## Au4HfZn (Cmmm, no. 65)
DFT-r2SCAN results
density of electronic states g(E) within roughly 0.2 eV on either side of the Fermi level: 0.345 states/eV per atom
ħω_p (directional average): 4.772 eV
bulk resistivity × MFP, directional mean: 16.69 10⁻¹⁶ Ω m²

## niobium disulfide (R3m, no. 160)
GFN1-xTB (tight binding) results
remark: doubtful: it relaxed to a cell whose proportions differ from the given one's by over 8%
density of electronic states g(E) within roughly 0.2 eV on either side of the Fermi level: 1.178 states/eV per atom